Pd3Se [Cmcm], (100) surface, 3.8 Å film by HISS -> density of states within about 0.2 eV of the Fermi level 0.336 states/eV per atom
Pt$_{2}$CuIn [Pmmm] by WC -> density of states within about 0.2 eV of the Fermi level 0.264 states/eV per atom, mean Fermi velocity 8.725 10⁵ m/s
A15 V$_{3}$Ge [Pm-3n] by optB86b-vdW -> density of states within about 0.2 eV of the Fermi level 1.582 states/eV per atom
laitakarite (Bi$_{4}$Se$_{2}$S) by rVV10 -> density of states within about 0.2 eV of the Fermi level 0.128 states/eV per atom, shear modulus (Hill average) 18.23 GPa, Young's modulus (Hill average) 47.39 GPa, elastic constant C11 74.50 GPa, elastic constant C12 30.99 GPa, elastic constant C13 28.51 GPa
ZrSe2 [R-3m], on the lattice of ZrS2 by rVV10 -> density of states within about 0.2 eV of the Fermi level 0.124 states/eV per atom
VRuIrGa [F-43m], 1.5 GPa by r2SCAN+rVV10 -> density of states within about 0.2 eV of the Fermi level 0.673 states/eV per atom, mean Fermi velocity 1.792 10⁵ m/s, spin polarisation near the Fermi level 97.08 %, largest spin moment on one atom 1.067 μB
Ag$_{2}$In$_{3}$Sn [C2/m] by PBEsol -> density of states within about 0.2 eV of the Fermi level 0.411 states/eV per atom
TaMo$_{8}$ [I4/mmm], 4.5 GPa by LAK -> density of states within about 0.2 eV of the Fermi level 0.459 states/eV per atom
Ti$_{2}$Ru$_{3}$Al [P4/mmm], +3.6% (001) biaxial strain, out-of-plane dimension fixed by LDA (remark: doubtful) -> density of states within about 0.2 eV of the Fermi level 0.511 states/eV per atom
Ca$_{4}$Au$_{2}$SbP [P2/m], lattice parameters set to Ca$_{4}$Au$_{2}$AsP values by HISS -> density of states within about 0.2 eV of the Fermi level 0.110 states/eV per atom
AuNi2Zn [I-4m2] by r2SCAN -> density of states within about 0.2 eV of the Fermi level 1.039 states/eV per atom, mean Fermi velocity 2.449 10⁵ m/s
WRuAl$_{2}$ [Amm2] by r2SCAN -> density of states within about 0.2 eV of the Fermi level 0.677 states/eV per atom
CrZn [P4/mmm] by vdW-DF-cx+SOC (remark: not the ground state; doubtful) -> density of states within about 0.2 eV of the Fermi level 0.735 states/eV per atom
RhPtAl$_{2}$ [Cmmm] by PBEsol -> density of states within about 0.2 eV of the Fermi level 0.303 states/eV per atom, mean Fermi velocity 7.583 10⁵ m/s, shear modulus (Hill average) 74.11 GPa, Young's modulus (Hill average) 198.7 GPa, Drude plasma energy (mean over directions) 6.454 eV, resistivity times mean free path, ρλ (mean over directions) 11.02 10⁻¹⁶ Ω m²
Y$_{2}$Ir$_{2}$Cu [Immm] by r2SCAN -> density of states within about 0.2 eV of the Fermi level 0.557 states/eV per atom
CuInSn [P4$_{2}$/mmc], (101) surface plane, 10.9 Å slab by PBEsol -> density of states within about 0.2 eV of the Fermi level 0.376 states/eV per atom
CrB-type ZrSi by r2SCAN -> density of states within about 0.2 eV of the Fermi level 0.266 states/eV per atom, mean Fermi velocity 5.119 10⁵ m/s, shear modulus (Hill average) 96.57 GPa, Young's modulus (Hill average) 238.3 GPa, Poisson's ratio (Hill average) 0.234, longitudinal speed of sound in a polycrystal 7.030 km/s
Y$_{3}$IrPd$_{2}$Al$_{3}$ [P-62m] by PBEsol -> density of states within about 0.2 eV of the Fermi level 0.671 states/eV per atom, shear modulus (Hill average) 31.88 GPa, Young's modulus (Hill average) 87.12 GPa, elastic constant C11 139.5 GPa, elastic constant C12 79.15 GPa, elastic constant C13 101.1 GPa
MoSi2-type Au$_{2}$Al [I4/mmm], ε$_{biax}$ = +1% in the (110) plane by r2SCAN -> density of states within about 0.2 eV of the Fermi level 0.222 states/eV per atom, mean Fermi velocity 12.33 10⁵ m/s, energy relative to the unstrained cell 1.844 meV/atom, mean in-plane stress, positive in tension 1.702 GPa
BaZn$_{2}$Si$_{2}$ [P-3m1] by HISS+SOC -> density of states within about 0.2 eV of the Fermi level 0.494 states/eV per atom
Pt$_{4}$Cu [I4/mmm] by HSE12 -> density of states within about 0.2 eV of the Fermi level 0.834 states/eV per atom
MgTiPd4 [Cmmm] by r2SCAN+SOC -> density of states within about 0.2 eV of the Fermi level 0.561 states/eV per atom
La2Sb [I4/mmm], +1.2% biaxial strain in the (001) plane by r2SCAN -> density of states within about 0.2 eV of the Fermi level 1.274 states/eV per atom, energy relative to the unstrained cell 2.927 meV/atom, mean in-plane stress, positive in tension 1.171 GPa
Ba2MgAu [P3m1] by rSCAN -> density of states within about 0.2 eV of the Fermi level 1.075 states/eV per atom
Sc$_{4}$Sb$_{3}$Se [Cmmm] by PBEsol -> density of states within about 0.2 eV of the Fermi level 0.320 states/eV per atom, shear modulus (Hill average) 42.70 GPa, Young's modulus (Hill average) 107.6 GPa, Poisson's ratio (Hill average) 0.260, longitudinal speed of sound in a polycrystal 4.871 km/s, transverse speed of sound in a polycrystal 2.773 km/s
Ba2TaMoO6 [Fm-3m], at 10 GPa by r2SCAN -> density of states within about 0.2 eV of the Fermi level 0.401 states/eV per atom
Hf$_{2}$CS MAX phase by PBEsol -> density of states within about 0.2 eV of the Fermi level 0.173 states/eV per atom, shear modulus (Hill average) 137.5 GPa, Young's modulus (Hill average) 333.9 GPa, elastic constant C11 350.0 GPa, elastic constant C12 98.18 GPa, elastic constant C13 124.7 GPa
CaPdAuAg [I-4m2], (100) surface plane, 4.2 Å slab by HSE06 -> density of states within about 0.2 eV of the Fermi level 0.256 states/eV per atom
CoZnSi [P2$_{1}$/m], lattice parameters set to CoAlSi values by r2SCAN-L -> density of states within about 0.2 eV of the Fermi level 0.450 states/eV per atom
Ta$_{5}$Te$_{2}$ [I4/mmm], two-dimensional structure, N = 2 layers by rev-vdW-DF2 -> density of states within about 0.2 eV of the Fermi level 0.677 states/eV per atom
AgZrZnSn [Pmmm], lattice parameters set to MgZrZnSn values by HSEsol -> density of states within about 0.2 eV of the Fermi level 0.281 states/eV per atom, mean Fermi velocity 7.672 10⁵ m/s
Mo$_{5}$CuAl$_{4}$ [P4/mmm], lattice parameters set to Ti$_{5}$CuAl$_{4}$ values by PBEsol -> density of states within about 0.2 eV of the Fermi level 0.826 states/eV per atom